Computed values

According to LDA, the (100) surface of Sc2Cu2Sn (P4/mbm) (7.1 Å film) has an electron work function of 3.8 eV. According to r2SCAN, a (11$\bar{2}$1) slab of ScCuSi (P$\bar{6}$2m, No. 189) (CuSi termination above Sc) has an electron work function of 3.9 eV.